[r2SCAN meta-GGA] Ca₂Ni₃P₄Ru in P-4m2, #115: energy above the convex hull = 73 meV per atom, crystal binding energy relative to isolated atoms = 4.68 eV atom⁻¹, electronic density of states at the Fermi level N(E_F) = 0.59 per eV per atom, band value of the electronic specific heat coefficient = 13.8 mJ/(mol K²), density ρ = 5.46 g cm⁻³
[r2SCAN meta-GGA] Ga₂MnRu₃ in Cmmm, #65: energy above the convex hull = 20 meV per atom, crystal binding energy relative to isolated atoms = 4.95 eV atom⁻¹, electronic density of states at the Fermi level N(E_F) = 0.46 per eV per atom, band value of the electronic specific heat coefficient = 6.54 mJ/(mol K²), density ρ = 10.26 g cm⁻³
[r2SCAN meta-GGA] CaHfS3 in Pnma: vibrational entropy at 50 K = 15.0 J/(mol K), vibrational entropy at 100 K = 49.5 J/(mol K), vibrational entropy at 200 K = 111.0 J/(mol K), vibrational entropy at 298 K = 155.0 J/(mol K), vibrational entropy at 600 K = 238.5 J/(mol K), vibrational entropy at 1000 K = 301.0 J/(mol K)
[r2SCAN meta-GGA] Zr2MoGa2 in P4/mbm: energy above the convex hull = 73 meV per atom, crystal binding energy relative to isolated atoms = 5.04 eV atom⁻¹, electronic density of states at the Fermi level N(E_F) = 0.57 per eV per atom, band value of the electronic specific heat coefficient = 6.70 mJ/(mol K²), density ρ = 7.67 g cm⁻³
[r2SCAN meta-GGA] Au₂CuLa₂ in C2/m, #12: energy above the convex hull = 29 meV per atom, crystal binding energy relative to isolated atoms = 4.41 eV atom⁻¹, electronic density of states at the Fermi level N(E_F) = 0.76 per eV per atom, band value of the electronic specific heat coefficient = 9.00 mJ/(mol K²), density ρ = 9.88 g cm⁻³, formation energy E_f calculated with spin–orbit coupling (SOC) = -0.717 eV atom⁻¹
[r2SCAN meta-GGA] Y4InGa in P21/m: energy above the convex hull = 45 meV per atom, crystal binding energy relative to isolated atoms = 4.11 eV atom⁻¹, electronic density of states at the Fermi level N(E_F) = 0.40 per eV per atom, band value of the electronic specific heat coefficient = 5.70 mJ/(mol K²), density ρ = 5.33 g cm⁻³
[DFT (PBEsol)] MgAg2Zn in Fm-3m: lowest Γ-point phonon frequency excluding acoustic modes (imaginary reported as negative) = 99.83 cm⁻¹, mean coefficient of linear thermal expansion at T = 300 K = 21.73 ppm/K, Grüneisen parameter at 300 K = 2.437, Cp (300 K) = 100.80 J/(mol K), S(298.15 K) = 161.48 J/(mol K)
[r2SCAN meta-GGA] LaPSc in I4/mmm, #139: energy above the convex hull = 39 meV per atom, crystal binding energy relative to isolated atoms = 4.96 eV atom⁻¹, electronic density of states at the Fermi level N(E_F) = 0.82 per eV per atom, band value of the electronic specific heat coefficient = 5.76 mJ/(mol K²), density ρ = 5.00 g cm⁻³
[r2SCAN, harmonic] Ga₂Y in P6/mmm, #191, element: Ga: first phonon band gap edge ratio from r2SCAN (upper/lower, 1 when there is no gap) = 1, ZPVE (r²SCAN) = 27.5 meV per atom, vibrational contribution to the entropy at 298 K using the r²SCAN functional = 110.4 J/(mol K), Ga phonon band center from r2SCAN = 159 cm⁻¹, ⟨F⟩_Ga (r²SCAN) = 131 N/m, r2SCAN rms vibrational amplitude of Ga per Cartesian direction at 0 K = 0.0454 Å
[r2SCAN meta-GGA] N₃PSr₂ in Cmce, #64: vibrational entropy at 50 K = 7.8 J/(mol K), vibrational entropy at 100 K = 31.2 J/(mol K), vibrational entropy at 200 K = 78.0 J/(mol K), vibrational entropy at 298 K = 117.0 J/(mol K), vibrational entropy at 600 K = 203.4 J/(mol K), vibrational entropy at 1000 K = 275.4 J/(mol K)
[r2SCAN+rVV10] Mn₂STe₂ in R-3m, #166: energy above the convex hull = 94 meV per atom, crystal binding energy relative to isolated atoms = 3.60 eV atom⁻¹, electronic density of states at the Fermi level N(E_F) = 0.32 per eV per atom, band value of the electronic specific heat coefficient = 3.75 mJ/(mol K²), density ρ = 5.69 g cm⁻³, formation energy E_f calculated with spin–orbit coupling (SOC) = -0.592 eV atom⁻¹
[r2SCAN meta-GGA] La6Ni2Ge in Immm: energy above the convex hull = 76 meV per atom, crystal binding energy relative to isolated atoms = 4.41 eV atom⁻¹, electronic density of states at the Fermi level N(E_F) = 0.89 per eV per atom, band value of the electronic specific heat coefficient = 18.90 mJ/(mol K²), density ρ = 6.60 g cm⁻³